r²SCAN+D3(BJ) run on Cs2NaVO4(010) surface in P21/m, #11, 6.1 Å film finished: valence band maximum below the vacuum level = 4.9 eV
r2SCAN meta-GGA run on Sc6CP2S3 in C2/m, #12 finished: shear modulus = 76.6 GPa, elastic modulus = 185 GPa, Poisson ratio = 0.21, density = 3.51 g/cc, bulk modulus (K) = 105 GPa, Ranganathan–Ostoja-Starzewski anisotropy index = 0.17
r2SCAN meta-GGA run on rhombohedral C3S finished: maximum Pockels coefficient r_max = 1.86 pm/V, maximum n³r = 9.89 pm/V, largest n³r divided by the dielectric constant along the field = 0.91 pm/V
r²SCAN+U+rVV10 run on CaCuCl4 in P21/c, #14 finished: hull distance = 56 meV atom⁻¹, density = 2.83 g/cc
r2SCAN meta-GGA run on YHfCu10 in Pmmm, #47 finished: atomic volume = 14 Å³/atom
HSE06 hybrid DFT run on 3C-carborundum, H–vacancy defect pair (H_i–V_C) (remark: shallow levels aren't counted) finished: most negative stable charge state = 0 e
optB88-vdW run on BaSrTiTe4 in P21/m, #11 finished: effective mass of electrons = 1.25 m_0
HSE06 hybrid DFT run on diamond (carbon), Sn–As defect pair (Sn_C–As_C) (remark: As_C–Sn_C(+1) may not be converged) finished: total magnetisation (charge state +1) = 0 μB
DFT (PBEsol) run on platinum monosilicide (PtSi), (101)-oriented film, about 8 Å thick, with Ni for the outermost Pt finished: mean nearest-neighbour (NN) spacing = 2.295 Å, height difference Δz between the highest and lowest atoms = 6.500 Å, nearest-neighbour distance from a substitution site to the rest of the slab = 2.190 Å
r2SCAN meta-GGA run on Be3CrN4 in P-43m, #215 finished: electron Fröhlich coupling constant α = 1.54, E_b of the large electron polaron = 172.2 meV, dimensionless Fröhlich parameter α (holes) = 1.16, large-polaron binding energy E_p (holes) = 129.5 meV, large-polaron mass m_pol (holes) = 1.752 m_0
r²SCAN+rVV10 run on RbAgZnSe2 in Cmme finished: atomic volume = 27 Å³/atom
r²SCAN with HSE06's shift run on amorphous Ge34Te66 (remark: a learned potential made the glass; this method failed a lab check: Tauc gap, between like materials) finished: theoretical band gap energy by the Tauc method = 0.474 eV